First-principles data

[HSE06 hybrid DFT] InAlP2 (P-4m2), P vacancy: emission width at 300 K (hole capture at charge 0) = 0.34 eV
[r2SCAN with HSE06 band edges] ZrBaO3 (I4/mcm), N substitutional on O, site 4a: 0 0 0.25: emission width at 300 K (electron capture at charge 0) = 0.68 eV
[r2SCAN with HSE06 band edges] Ga(IO3)3 (P63), Cl on O's site, site 6c at 0.05 0.22 0.89: emission width at 300 K (hole capture at charge 0) = 0.69 eV
[r2SCAN with HSE06 band edges] SnNb2O6 (C2/c), Nb on Sn's site (remark: further charges may be stable): emission width at 300 K (electron capture at charge +3) = 0.52 eV
[r2SCAN with HSE06 band edges] ordered ZnTe0.2Se0.8 (I-4m2), vanadium substitutional on Zn, at (0, 0, 0.19) on a 4e lattice site: emission width at 300 K (hole capture at charge 0) = 0.30 eV
[r2SCAN with HSE06 band edges] HP2-SiS2 (P21/c), S on Si's site, site 4e at 0.2 0.13 0.66: emission width at 300 K (hole capture at charge -1) = 0.55 eV
[r2SCAN with HSE06 band edges] CrCaO4 (I41/amd), As substitutional on Cr (remark: further charges may be stable): emission width at 300 K (electron capture at charge 0) = 0.60 eV
[r2SCAN with HSE06 band edges] ScInB2O6 (R-3), Sc monovacancy: emission width at 300 K (electron capture at charge -2) = 0.82 eV
[r2SCAN with HSE06 band edges] ordered In0.125Al0.875N (Cm), N on the In site: emission width at 300 K (hole capture at charge 0) = 0.57 eV
[r2SCAN with HSE06 band edges] ordered CaHf0.5Zr0.5O3 (P21/c), O monovacancy, at (0.35, 0.04, 0.25) on a 4e lattice site (remark: further charges may be stable): emission width at 300 K (hole capture at charge +1) = 0.65 eV
[r2SCAN with HSE06 band edges] Pt2KS3 (R-3m), As substitutional on S: emission width at 300 K (hole capture at charge -1) = 0.28 eV
[r2SCAN with HSE06 band edges] K3Nd(PO4)2 (P21/m), O vacancy, site 2e at 0.94 0.25 0.9 (remark: further charges may be stable; The perfect crystal gains by a distortion that a defect or a carrier set off in another calculation, so it is probably unstable at 0 K, and these numbers are for the undistorted form): emission width at 300 K (electron capture at charge +1) = 0.93 eV
[r2SCAN with HSE06 band edges] V2MgAg2BaO8 (P-3), H in an interstitial position: emission width at 300 K (hole capture at charge 0) = 0.65 eV
[HSE06 hybrid DFT] MgO (Fm-3m), Ti substitutional on Mg: emission width at 300 K (electron capture at charge +2) = 0.86 eV
[r2SCAN with HSE06 band edges] TaMgLaSrO6 (Pc), Li substitutional on Sr: emission width at 300 K (electron capture at charge 0) = 0.68 eV
[r2SCAN with HSE06 band edges] ZnInGaO4 (R3m), Ti on In's site (remark: further charges may be stable): emission width at 300 K (hole capture at charge 0) = 0.56 eV
[r2SCAN with HSE06 band edges] Sn2Na3ClF6 (R-3c), F monovacancy: emission width at 300 K (hole capture at charge 0) = 0.63 eV
[r2SCAN with HSE06 band edges] AlCuSeS (I212121), Si substitutional on Al (remark: further charges may be stable): emission width at 300 K (hole capture at charge -1) = 0.45 eV
[r2SCAN with HSE06 band edges] ZnWO4 (P2/c), Li on Zn's site: emission width at 300 K (electron capture at charge 0) = 0.69 eV
[r2SCAN+rVV10 with HSE06 band edges] Ag2GaAlSe4 (I-4), Se vacancy: emission width at 300 K (hole capture at charge -1) = 0.28 eV
[r2SCAN+rVV10 with HSE06 band edges] SiSe2 (P21/c), Se on the Si site, at (0.34, 0.15, 0.72) on a 4e lattice site: emission width at 300 K (hole capture at charge -1) = 0.46 eV
[r2SCAN with HSE06 band edges] tetragonal Al2S3, Be substitutional on Al, at (0, 0.25, 0.2) on a 8e lattice site (remark: further charges may be stable): emission width at 300 K (electron capture at charge 0) = 0.55 eV
[r2SCAN with HSE06 band edges] BiInO3 (Pna21), N on O's site, site 4a at 0.05 0.61 0.46: emission width at 300 K (electron capture at charge 0) = 0.51 eV
[r2SCAN+rVV10 with HSE06 band edges] HfS2 (P63/mmc), Nb on Hf's site: emission width at 300 K (hole capture at charge 0) = 0.33 eV
[r2SCAN with HSE06 band edges] ordered Cd0.8Zn0.2S (R3m), Li substitutional on Zn: emission width at 300 K (electron capture at charge 0) = 0.46 eV
[r2SCAN with HSE06 band edges] X2-Y2SiO5 (C2/c), Zr substitutional on Y, 8f site, fractional coordinates 0.14, 0.12, 0.84: emission width at 300 K (hole capture at charge 0) = 0.74 eV
[r2SCAN+rVV10 with HSE06 band edges] BiMgBa2Sb (Cmc21), Cr substitutional on Mg: emission width at 300 K (electron capture at charge 0) = 0.23 eV
[r2SCAN with HSE06 band edges] Ag2BeSnS4 (I-4), S vacancy: emission width at 300 K (electron capture at charge +2) = 0.40 eV
[DD-RSH-CAM] corundum-type Ta2Mg4O9 (P-3c1), Li substitutional on Mg, Wyckoff position 4d (1/3, 2/3, 0.31): emission width at 300 K (electron capture at charge 0) = 0.87 eV
[r2SCAN with HSE06 band edges] double perovskite Ba2MgWO6 (Fm-3m), Al on Mg's site (remark: further charges may be stable): emission width at 300 K (hole capture at charge 0) = 0.65 eV
[r2SCAN with HSE06 band edges] ZnSr2S3 (Pnma), Li substitutional on Sr, Wyckoff position 4c at (0.24, 0.25, 0.96) (remark: further charges may be stable): emission width at 300 K (electron capture at charge 0) = 0.45 eV
[r2SCAN with HSE06 band edges] ZrSi2O6 (C2/c), Cl substitutional on O, 8f site, fractional coordinates 0.14, 0.26, 0.21 (remark: further charges may be stable): emission width at 300 K (hole capture at charge 0) = 0.73 eV